First-principles data

Rb₂LiCaI₅ (space group No. 36) was studied in r2SCAN+rVV10, where its energy above hull equals 4 meV/atom, its cohesive energy equals 3.11 eV/atom, its density equals 3.94 g/cm³ and its formation energy with spin-orbit coupling equals -1.680 eV/atom. filled skutterudite CeFe4P12 (space group Im-3) was studied in r²SCAN, where its vibrational free energy (50 K) equals 58 meV/atom, its vibrational free energy (100 K) equals 57 meV/atom, its vibrational free energy (200 K) equals 50 meV/atom, its vibrational free energy (298 K) equals 35 meV/atom, its vibrational free energy (600 K) equals -50 meV/atom and its vibrational free energy (1000 K) equals -220 meV/atom. Within r2SCAN+rVV10, L10 CrPt is found to have a net moment of 0.00 μB per atom. Zn₂SiO₅ (space group No. 44) was studied in r²SCAN, where its electronic permittivity by r2SCAN equals 2.75. Ta₃VMn₄ (space group No. 123) was studied in r²SCAN, where its states at Fermi level with spin-orbit coupling equals 0.41 per eV per atom and its cohesive energy with spin-orbit coupling equals 5.12 eV/atom. Experiment gives HfTiO4 (orthorhombic, Pbcn) a refractive index of 2.2 (film, at 550 nm, annealed, XPS Hf:Ti 0.38:0.62). HfTiO₄ (space group No. 113) (+0.5% equibiaxial strain in (001)) was studied in GGA-PBEsol, where its mean electronic relative permittivity equals 6.136, its long-wavelength refractive index (mean over directions) equals 2.477 and its birefringence (extraordinary less ordinary index) equals 0.148. Gallium on the cadmium site in CdZn₃SeTe₃ (space group No. 160) (substituted fraction x = 1/4) was studied in BEEF-vdW, where its theoretical gap between filled and empty levels equals 0.000 eV. a tetragonal NbPd₃(112)/c-BN(110) stack was studied in r2SCAN+rVV10 (remark: this method failed a lab check: work of separation), where its work of separation equals 1.89 J/m². Ca₂MgHgAs₄ (space group No. 119) was studied in AM05, where its density of states within about 0.2 eV of the Fermi level equals 0.171 states/eV per atom. Cr2TiTe4 (space group C2/m) was studied in r2SCAN+rVV10, where its net moment equals 1.14 μB per atom. Within HSE06 with spin–orbit coupling, LiBaSb (space group No. 194) is found to have a undoped Seebeck coefficient (a, 600 K) of -157 μV/K, a undoped Seebeck coefficient (a, 900 K) of -118 μV/K, a undoped Seebeck coefficient (c, 600 K) of 425 μV/K and a undoped Seebeck coefficient (c, 900 K) of 259 μV/K. Ba₄Ir₂O₉(0001) (space group No. 164) (half a layer of Ba termination above BaO₃) was studied in r²SCAN, where its moment within spheres of topmost atoms (Ir) equals 0.76 μB. Within r2SCAN+rVV10, Ag₂InSbS₄(100) (space group No. 31) (Ag termination above S) is found to have a theoretical gap at face of 1.10 eV. Within r2SCAN+rVV10 with HSE06 band edges, F on Se's site in YMgAlSe4 (space group Imma) (site 8h at 0 0.01 0.75) is found to have a transition level above valence band (+1/0) of 1.37 eV and a transition level below conduction band (+1/0) of 0.02 eV. Zr₂Co₃Al (space group No. 194) was studied in r²SCAN, where its Curie Weiss temperature equals 92 K. Within MACE-MPA-0 (machine-learned potential), Ta₂Nb₃Pd (space group No. 65) is found to have a shear modulus (Hill average) of 49.26 GPa, a Young's modulus (Hill average) of 136.0 GPa, a Poisson's ratio (Hill average) of 0.380, a longitudinal speed of sound in a polycrystal of 4.676 km/s, a transverse speed of sound in a polycrystal of 2.056 km/s and an elastic Debye temperature of 264.9 K. Within GGA-PBEsol, LaZnGe (space group No. 74) is found to have a density of states within about 0.2 eV of the Fermi level of 0.704 states/eV per atom, a shear modulus (Hill average) of 44.21 GPa, a Young's modulus (Hill average) of 110.6 GPa, a Drude plasma energy (mean over directions) of 3.114 eV, a resistivity times mean free path, ρλ (mean over directions) of 20.75 10⁻¹⁶ Ω m² and a Poisson's ratio (Hill average) of 0.251. Within r2SCAN with spin–orbit coupling, Pb₂MnF₁₁ (space group No. 72) is found to have a magnetic anisotropy constant of 0.60 MJ/m³ and a magnetic anisotropy energy of 0.76 meV per magnetic atom. ZnScF₅ (space group No. 15) was studied in r²SCAN, where its electron density of states mass equals 0.76 m_e, its effective density of conduction states at 300 K equals 1.7e+19 per cm³, its distance to the next conduction band equals 0.25 eV, its hole mass equals 2.7 m_e, its hole density of states mass equals 3.4 m_e and its effective density of valence states at 300 K equals 1.5e+20 per cm³. Silicon on the aluminum site in TlAlGeS₃ (space group No. 11) was studied in r2SCAN with HSE06 band edges, where its zero phonon line (hole capture at charge 0) equals 0.88 eV, its relaxation energy (hole capture at charge 0) equals 0.30 eV, its mean phonon energy (hole capture at charge 0) equals 29 meV, its classical barrier to nonradiative capture (hole capture at charge 0) equals 0.27 eV, its emission peak if radiative (hole capture at charge 0) equals 0.58 eV and its emission width at 300 K (hole capture at charge 0) equals 0.31 eV. Within r²SCAN, TlCdGaF₆ (space group No. 74) is found to have an electron density of states mass of 1.7 m_e, an effective density of conduction states at 300 K of 5.3e+19 per cm³, a distance to the next conduction band of 1.60 eV, a hole mass of 5.0 m_e, a hole density of states mass of 8.3 m_e and an effective density of valence states at 300 K of 6.1e+20 per cm³. When KScO2 (α-NaFeO2 type, R-3m) is measured, the density is 3.46 g/cm³ (powder). Within r²SCAN, KScO₂ (space group No. 194) is found to have an energy above hull of 0.0 meV/atom, a cohesive energy of 5.66 eV/atom and a density of 3.54 g/cm³. OsRuFe2P8 (space group C2/m) was studied in SevenNet-0+D3(BJ) (machine-learned potential), where its lowest optical phonon at the zone centre (negative if imaginary) equals -152.0 cm⁻¹. Ru2HfAl (space group P4/mmm) was studied in r²SCAN, where its mean Bader charge (Ru) equals -1.70 e, its mean Bader charge (Hf) equals 1.59 e and its mean Bader charge (Al) equals 1.80 e.